Calculated properties

B6Ba2FNa3O12 (space group P6_3/m)
functional: r2SCAN
isochoric heat capacity (50 K): 84 J/(mol K)
isochoric heat capacity (100 K): 194 J/(mol K)
isochoric heat capacity (200 K): 314 J/(mol K)
isochoric heat capacity (298 K): 386 J/(mol K)
isochoric heat capacity (600 K): 502 J/(mol K)
isochoric heat capacity (1000 K): 557 J/(mol K)

CrMnP2 (space group Pmn2_1)
functional: PBEsol+DMFT
electronic heat capacity coefficient γ: 24.148 mJ/(mol K²)

Li3Mn3O10Ti2 (space group P-1)
functional: a learned potential, harmonic, on a structure that the potential relaxed and DFT didn't
ratio of the lowest phonon gap's upper edge to its lower (1 if there is no gap) by a learned potential: 1
zero-point energy by a learned potential: 72.3 meV per atom
vibrational entropy at 298 K by a learned potential: 295 J/(mol K)

Al5GaPd6 (space group Immm)
functional: r2SCAN
energy above hull: 45 meV/atom
cohesive energy: 4.62 eV/atom
states at Fermi level: 0.30 per eV per atom
unenhanced Sommerfeld coefficient: 8.5 mJ/(mol K²)
density: 8.19 g/cm³

AlCCo2Fe (space group P4/mmm), (100) plane strained biaxially by +2%
functional: PBEsol+DMFT
electronic heat capacity coefficient γ: 23.710 mJ/(mol K²)

Li14Cu2S9 (space group P-3)
functional: r2SCAN
energy above hull: 59 meV/atom
cohesive energy: 3.52 eV/atom
states at Fermi level: 0.33 per eV per atom
unenhanced Sommerfeld coefficient: 19.5 mJ/(mol K²)
density: 2.08 g/cm³

Eu2LiN2Rh (space group Pmmm)
functional: r2SCAN
energy above hull: 0.0 meV/atom
cohesive energy: 4.30 eV/atom
states at Fermi level: 0.92 per eV per atom
unenhanced Sommerfeld coefficient: 12.96 mJ/(mol K²)
density: 7.18 g/cm³

GeMo2Sb2Si (space group P-4m2)
functional: PBEsol+DMFT
electronic heat capacity coefficient γ: 13.242 mJ/(mol K²)

Ga2Se2Te (space group I4_1md)
functional: r2SCAN+rVV10, harmonic, at constant volume
harmonic heat capacity at 298 K by r2SCAN: 118.0 J/(mol K)

Tm6Co2Ga (space group Immm)
functional: r2SCAN
energy above hull: 10 meV/atom
states at Fermi level: 0.63 per eV per atom
unenhanced Sommerfeld coefficient: 13.41 mJ/(mol K²)
density: 9.79 g/cm³
net moment without 4f moments: 0.00 μB per formula unit

Fe3InSn2 (space group P6/mmm), under 12 GPa pressure
functional: PBEsol+DMFT
electronic heat capacity coefficient γ: 165.60 mJ/(mol K²)

MgYZn (space group P6_3/mmc)
functional: r2SCAN
energy above hull: 21 meV/atom
cohesive energy: 2.73 eV/atom
states at Fermi level: 0.58 per eV per atom
unenhanced Sommerfeld coefficient: 4.11 mJ/(mol K²)
density: 4.44 g/cm³

Sr5Ga (space group P4/mmm)
functional: r2SCAN
energy above hull: 23 meV/atom
cohesive energy: 2.12 eV/atom
states at Fermi level: 0.33 per eV per atom
unenhanced Sommerfeld coefficient: 4.62 mJ/(mol K²)
density: 3.04 g/cm³

Hf4AlSi4 (space group C2/m)
functional: r2SCAN
energy above hull: 5 meV/atom
cohesive energy: 6.06 eV/atom
states at Fermi level: 0.40 per eV per atom
unenhanced Sommerfeld coefficient: 8.46 mJ/(mol K²)
density: 9.40 g/cm³
formation energy with spin-orbit coupling: -0.760 eV/atom

chalcopyrite CdGeP2 (space group I-42d)
functional: r2SCAN
vibrational entropy (50 K): 15.2 J/(mol K)
vibrational entropy (100 K): 40.8 J/(mol K)
vibrational entropy (200 K): 86.0 J/(mol K)
vibrational entropy (298 K): 119.2 J/(mol K)
vibrational entropy (600 K): 184.8 J/(mol K)
vibrational entropy (1000 K): 234.8 J/(mol K)
lab value: standard entropy 135.6 J/(mol K)

AuNi4 (space group C2/m)
functional: PBEsol+DMFT
electronic heat capacity coefficient γ: 117.80 mJ/(mol K²)